Zn$_{2}$Pd$_{2}$LaCa (space group P$\bar{3}$m1, trigonal) was studied in r²SCAN, where its energy above hull equals 38 meV/atom, its cohesive energy equals 3.50 eV/atom, its states at Fermi level equals 0.74 per eV per atom, its unenhanced Sommerfeld coefficient equals 10.50 mJ/(mol K²) and its density equals 6.62 g/cm³.

K$_{3}$PoS$_{2}$ (space group P$\bar{6}$2m, hexagonal) was studied in r2SCAN+rVV10, where its energy above hull equals 58 meV/atom, its cohesive energy equals 2.88 eV/atom, its states at Fermi level equals 0.24 per eV per atom, its unenhanced Sommerfeld coefficient equals 3.36 mJ/(mol K²), its density equals 3.04 g/cm³ and its formation energy with spin-orbit coupling equals -0.960 eV/atom.

AgSe$_{2}$ (space group C2/m, monoclinic) was studied in r2SCAN+rVV10, where its energy above hull equals 38 meV/atom, its cohesive energy equals 2.91 eV/atom, its states at Fermi level equals 0.17 per eV per atom, its unenhanced Sommerfeld coefficient equals 1.17 mJ/(mol K²) and its density equals 6.35 g/cm³.

Within r²SCAN, RhCoScSi$_{2}$ (space group I$\bar{4}$m2, tetragonal) is found to have an energy above hull of 23 meV/atom, a cohesive energy of 5.59 eV/atom, a states at Fermi level of 0.45 per eV per atom, an unenhanced Sommerfeld coefficient of 5.35 mJ/(mol K²) and a density of 6.04 g/cm³.

Within r²SCAN, SnGa$_{2}$Ag (space group C2/c, monoclinic) is found to have an energy above hull of 130 meV/atom, a cohesive energy of 2.83 eV/atom, a states at Fermi level of 0.34 per eV per atom, an unenhanced Sommerfeld coefficient of 3.20 mJ/(mol K²), a density of 7.31 g/cm³ and a formation energy with spin-orbit coupling of 0.126 eV/atom.

MoZrGe (space group Pnma, orthorhombic) was studied in r²SCAN, where its energy above hull equals 0.0 meV/atom, its cohesive energy equals 5.72 eV/atom, its states at Fermi level equals 0.40 per eV per atom, its unenhanced Sommerfeld coefficient equals 2.85 mJ/(mol K²) and its density equals 8.23 g/cm³.

Within r²SCAN, Be$_{2}$Ir (space group Cmcm, orthorhombic) is found to have an energy above hull of 0.0 meV/atom, a cohesive energy of 5.52 eV/atom, a states at Fermi level of 0.18 per eV per atom, an unenhanced Sommerfeld coefficient of 1.29 mJ/(mol K²), a density of 11.58 g/cm³ and a formation energy with spin-orbit coupling of -0.599 eV/atom.

Co2ZnGa5 (space group P42/m) was studied in r²SCAN, where its energy above hull equals 0.0 meV/atom, its cohesive energy equals 3.33 eV/atom, its states at Fermi level equals 0.21 per eV per atom, its unenhanced Sommerfeld coefficient equals 3.92 mJ/(mol K²) and its density equals 7.26 g/cm³.